Computed values

HSE gives CoNiCsCl₆ (P312) a calculated minimum vertical gap between the valence and conduction bands of 3.28 eV. HSE predicts that C₁₈H₅F₅ (P1̄) has a calculated minimum vertical gap between the valence and conduction bands of 2.88 eV and a calculated Eg (with SOC) of 2.88 eV. HSE gives C₁₂H₁₆N₂O₆S₂ (P2₁/c) a calculated minimum vertical gap between the valence and conduction bands of 3.80 eV and a calculated Eg (with SOC) of 3.80 eV. r2SCAN+rVV10 predicts that ThMnBa₃S₆ (R3̄c) has a calculated minimum vertical gap between the valence and conduction bands of 1.80 eV and a calculated Eg (with SOC) of 1.79 eV. HSE predicts that V₂FeAg₃O₈ (C2/c) has a calculated minimum vertical gap between the valence and conduction bands of 2.88 eV. HSE predicts that Ga₂ZnSe₃S (P1) has a calculated minimum vertical gap between the valence and conduction bands of 2.70 eV, a calculated Eg (with SOC) of 2.58 eV and a calculated lowest direct energy gap with spin–orbit effects of 2.58 eV. HSE gives OsGe (P213) a calculated minimum vertical gap between the valence and conduction bands of 0.99 eV and a calculated Eg (with SOC) of 0.54 eV. HSE06+D3 predicts that BaSiAs2 (I-42d) has a calculated minimum vertical gap between the valence and conduction bands of 0.88 eV, a mass density of 5.14 g/cm^3 and a decomposition energy (negative if stable) of 21 meV/atom.